PBEsol+U gives Cu1 Eu1 S3 Tm1 [Cmcm, #63] a strongest infrared line of 196 cm-1, a strongest infrared line's intensity of 654 km/mol, a total infrared intensity of 1929 km/mol and a highest polar longitudinal frequency of 298 cm-1. r2SCAN+rVV10 predicts that Al1 Ga1 Se3 [P31c, #159] has a barrier to sliding of 0.40 meV/Å². DFT-r2SCAN gives B5 Cu1 O10 Tm1 [Ibam, #72] an electron density of states mass of 15 m_e, an effective density of conduction states at 300 K of 1.5e+21 per cm³, a distance to the next conduction band of its spin of 0.00 eV, a distance to the conduction bottom of the other spin of 3.30 eV, a hole mass of 8.3 m_e and a hole density of states mass of 4.6 m_e. SCAN gives LiLuRhSb [Imm2] a calculated band gap of 0.64 eV. DFT-r2SCAN predicts that BaPtZn2Sn [I4mm] has a plasma frequency of 4.22 eV, a rms Fermi velocity of 6.10 ×10⁵ m/s, a resistivity times mean free path of 19.5 ×10⁻¹⁶ Ω m², a lowest plasma frequency of 4.15 eV, a highest plasma frequency of 4.36 eV and a resistivity times mean free path along best axis of 18.0 ×10⁻¹⁶ Ω m². r2SCAN with HSE06 band edges gives the point defect V<sub>O</sub> in AlTaO<sub>4</sub> (aluminum tantalate) [I4<sub>1</sub>md, #109] (site 8b at 0 0.2 0.25) (remark: further charges may be stable) an emission width at 300 K (hole capture at charge +1) of 0.72 eV. r2SCAN+rVV10 gives Mg1 Na6 O16 S4 [C2, #5] a net magnetic moment of 0.00 μB/atom. optB86b-vdW gives Nb1 Te6 W2 [Cm, #8] a density of states within about 0.2 eV of the Fermi level of 0.486 states/eV per atom. DFT-r2SCAN predicts that B2 Eu1 O6 Rb3 [Pnnm, #58] has an effective density of valence states at 300 K of 1.2e+20 per cm³, a distance to the next valence band of its spin of 0.00 eV and a distance to the valence top of the other spin of 0.17 eV. r2SCAN+U+rVV10 gives Br6 Cl2 Fe2 Ni1 [P-3, #147] a mean electron effective mass of 9.80 m_e. r2SCANh gives SrNb<sub>2</sub>O<sub>6</sub> (strontium metaniobate) [P2<sub>1</sub>/c, #14] a net magnetic moment of 0.00 μB/atom. DFT-r2SCAN gives As4 Ga2 Mg1 Si1 [I-42m, #121] a powder d of 81.1 pm/V, a largest d with pump and harmonic polarised alike of 111 pm/V and a Miller ratio of 0.100 pm/V.